Computed values

Task: estimate the r²SCAN result for GaSnIrS2 (Cm) (remark: without LO-TO splitting).
Answer: highest zone-center phonon frequency 344 cm-1